DFT results

[DD-RSH-CAM] Ca2Mg(PO4)2·2H2O (No. 2), missing O atom (V_O), Wyckoff 2i, at 0.07 0.95 0.28 in direct coordinates (remark: further charges may be stable): ε(2+/0) − E_v = 4.60 eV, E_c − ε(2+/0) = 5.31 eV
[r2SCAN+rVV10 with HSE06 band edges] Cmcm TiSi2(021) on Pnma Sb2Se3(101) (remark: this method failed a lab check: a barrier's change between two metals on one substrate): n-type Schottky barrier height = 0.345 eV, p-type Schottky barrier height = 0.996 eV
[DFT-r2SCAN] AlRh5Fe2 (No. 55): magnetic moment at the Fe site = 3.41 μ_B, magnetic moment at the Al site = -0.06 μ_B
[r2SCAN+rVV10 with HSE06 band edges] tetragonal TlInTe2(110) deposited on trigonal La2O2S(0001): valence band step from the substrate to the film = 1.23 eV, conduction band step from the substrate to the film = -1.94 eV
[DFT-r2SCAN] Au2Cu3Ge (No. 65): plasma energy = 5.82 eV, Fermi velocity v_F (rms) = 8.13 ×10⁵ m/s, resistivity–mean free path product (ρλ) = 12.5 ×10⁻¹⁶ Ω m², min. plasma freq. = 4.91 eV, ω_p,max = 6.78 eV, ρλ product along the best axis = 9.38 ×10⁻¹⁶ Ω m²
[rev-vdW-DF2] TiHfS3Se (No. 6), (100)-plane biaxial strain: +1%: mean atomic volume = 21 Å^3/atom
[DFT-r2SCAN] Zn2Sr5Ba4 (No. 10): Ba-5d N(E_F) per eV per Ba atom = 0.74, Sr-4d N(E_F) per eV per Sr atom = 0.51, Zn-3d N(E_F) per eV per Zn atom = 0.003
[PET-OMat-S (machine-learned potential)] Sn2CuAu2Co (No. 71), ε = +1.5% along [100], all other strain components zero (remark: not the ground state): elastic strain energy = 1.448 meV per atom, uniaxial stress σ (positive in tension) = 1.668 GPa
[r2SCAN+rVV10] P63/mmc Hf(10-10) on C2/c Y2GeO5(20-1): shortest interatomic distance across the interface = 2.06 Å, interfacial dipole = 0.994 eV
[r2SCAN+rVV10] non-crystalline TiTaOx (Ti:Ta = 60:40) (remark: a learned potential made the glass): harmonic c_V at 100 K = 0.167 J/g·K, harmonic c_V at 150 K = 0.259 J/g·K, harmonic c_V at 200 K = 0.332 J/g·K, harmonic c_V at 250 K = 0.387 J/g·K, harmonic c_V at 300 K = 0.428 J/g·K, harmonic c_V at 400 K = 0.482 J/g·K
[r2SCAN, with faces that a learned potential relaxed and DFT didn't] Na2La2Mn2AlO10 (I4/mmm), face: (0 0 1): nanoparticle formation energy ΔE_f at a size of 5 nm, using slab models relaxed only with a machine-learned interatomic potential = -2.580 eV atom⁻¹
[r2SCAN+rVV10] cubic Fe(110)/4H SiC(10-10) (remark: this method failed a lab check: work of separation): work of interfacial separation = 3.86 J/m²
[r2SCAN+rVV10] BeMgK2P2 (No. 72): minimum beryllium–phosphorus bond distance d_min = 2.35 Å, minimum magnesium–phosphorus bond distance d_min = 2.57 Å, minimum potassium–phosphorus bond distance d_min = 3.10 Å
[DFT-HSE06] Zn6Cu4PdNi (No. 139): formation enthalpy = -0.2 eV atom⁻¹
[DFT-r2SCAN] AuGd3O6 (No. 2), temperature: 600 K: phonon frequency below which 50% of the heat is carried = 44 cm^-1, phonon frequency below which 90% of the heat is carried = 157 cm^-1
[r2SCAN+rVV10] ZnHg2CdS4 (No. 160): hole effective mass m_h* harmonically averaged over directions = 0.209 mₑ
[DFT-r2SCAN] YbGdS3 (No. 63): formation energy relative to the convex hull = 54 meV per atom, E_coh = 5.17 eV atom⁻¹, crystal density = 6.27 g/cm^3, E_form (SOC) = -2.212 eV atom⁻¹
[DFT-HSE06] Sn2Al3AgCa3 (No. 189): calculated band gap = 0.0 eV
[DFT-r2SCAN] In4Ag8Ca (No. 139): R(450 nm) = 67 %, R(550 nm) = 74 %, R(633 nm) = 78 %, R(650 nm) = 78 %
[DFT-r2SCAN] Al3Pt4La2Ge (No. 115): shear modulus = 21.1 GPa, Young's modulus E = 60.0 GPa, Poisson's ratio (μ) = 0.42, crystal density = 10.3 g/cm^3, bulk modulus −V(∂P/∂V) = 126 GPa, elastic anisotropy (universal index) = 15
[DFT-r2SCAN] AlCu2RhSc4 (No. 166): density of electronic states at ε_F = 0.61 per eV per atom
[r2SCAN+U shifted to the HSE06 gap] K3CeP2O8 (No. 11): zero-frequency electronic refractive index = 1.60, optical permittivity ε_opt = 2.55, index of refraction at 589 nm = 1.61, long-wavelength birefringence = 0.008, optical anisotropy Δn (589 nm) = 0.008, Abbe number V_d = 86
[r2SCAN+rVV10 with HSE06 band edges] BaGa2Se4 (Cccm), V on Ga's site: E_ZPL (electron capture, initial charge +1) = 1.98 eV, relaxation energy for electron capture in charge state +1 = 0.37 eV, average vibrational quantum for electron capture by a centre of charge +1 = 23 meV, lower bound on the Huang–Rhys factor S for electron capture in charge state +1 = 15.6, classical barrier for nonradiative electron capture in the +1 charge state = 1.79 eV, peak emission energy E_em for electron capture at charge +1 (if radiative) = 1.62 eV
[DFT-r2SCAN] Sn2CuPtY (No. 119): ε_2 at 3 eV excluding the intraband (Drude) term = 14, ε_2 at 5 eV excluding the intraband (Drude) term = 8.2